| formula | symmetry | case | method | remark | trap level E_t − E_v (0/1-) [eV] | trap depth E_c − E_t (0/1-) [eV] |
|---|---|---|---|---|---|---|
| LiTbSe2 | R-3m | Li vacancy | r2SCAN with HSE06 band edges | further charges may be stable; 4f levels left out | 0.03 | 2.28 |